Computed values

Q: What does GLLB-SC give for Ge₃Si in R3m (under biaxial strain of +2% in the (0001) plane)?
A: The theoretical minimum direct band gap is 0.281 eV.

Task: estimate the r2SCAN+rVV10 result for Ta₂Si(112) [I4/mcm] with a Zr(0001) [P6₃/mmc] overlayer, fit 2.
Answer: interfacial work of separation 4.15 J/m2, closest atomic contact across the interface 2.60 angstrom and ΔΦ (Zr relative to Ta₂Si) 0.166 eV

Q: What does HSE06 give for FeP₅O₁₅ in P2₁/m?
A: The theoretical smallest direct gap is 2.51 eV.

Q: What does r2SCAN+SOC give for electrons in Pd₂Ca₂Ge in Fdd2 (remark: The undoped crystal's own electrons and holes change the coefficient by 10 μV/K or more up to 10²¹ per cm³ at 300 K, up to 10²¹ at 600 K and up to 10²¹ at 900 K, and the second set's often at heavier doping and lower temperature too. Those values hang on the overlap, and on giving electrons and holes the same relaxation time. HSE06 gives these bands no gap)?
A: The absolute Seebeck coefficient S(T = 600 K) at doping level N = 1e+18 cm⁻³ is -9 μV K⁻¹, the absolute Seebeck coefficient S(T = 600 K) at doping level N = 1e+19 cm⁻³ is -10 μV K⁻¹, the absolute Seebeck coefficient S(T = 600 K) at doping level N = 1e+20 cm⁻³ is -13 μV K⁻¹ and the absolute Seebeck coefficient S(T = 600 K) at doping level N = 1e+21 cm⁻³ is -33 μV K⁻¹.

Q: What does r2SCAN+rVV10 give for Bi₂CaBa₂ in Cmc2₁?
A: The E_form is -1.15 eV/atom.

Q: What does r2SCAN give for HgLiKS₂ in I4̄m2?
A: The density-of-states mass of conduction electrons is 0.24 m_0, the effective density of states at the conduction band edge at room temperature is 2.9e+18 per cm³, the gap to the next-higher conduction band is 2.49 eV, the valence-band hole effective mass is 0.76 m_0, the valence-band density-of-states effective mass is 1.2 m_0 and the effective valence band density of states (300 K) is 3.4e+19 per cm³.

Q: What does r2SCAN give for Ga₄V₂Hf in I4/mmm?
A: The bulk modulus is 129 GPa.

Task: estimate the r2SCAN result for ZrSc₇ in Pmm2.
Answer: PDOS(EF) of scandium 3d orbitals per eV per atom of Sc 0.70 and PDOS(EF) of zirconium 4d orbitals per eV per atom of Zr 0.97

Task: estimate the r2SCAN+rVV10 with HSE06 band edges result for silver on the calcium site (AgCa) in BiAgCa in P6₃mc.
Answer: charge-state transition level (0/-) referenced to the VBM 0.00 eV and charge-state transition level (0/-) under the CBM 0.12 eV

Q: What does r2SCAN give for Fe6GaGe in P4/mmm?
A: The theoretical band gap is 0.00 eV.

Q: What does HSE06+D3(BJ) give for C₁₃H₁₆Ru in P1̄ (P = 4 GPa)?
A: The lowest optical phonon frequency at Γ (imaginary shown as negative) is 59.38 cm^-1.

Q: What does r2SCAN+rVV10 give for an Ag₄BaTe₃(102) slab in P4/mmm (top layer Ag, then AgTe, from the bulk band edges)?
A: The surface ionization potential (IP) is 4.48 eV.